Simulation summary

r2SCANh gives TiPoO$_4$ [Cc, monoclinic] a ΔH$_f$ of -2.12 eV/atom.
HSE predicts that the Mg-Zr-Ir-Rh compound MgZrIrRh [P$\bar{4}$2m, tetragonal] has a ΔH$_f$ of -0.94 eV/atom.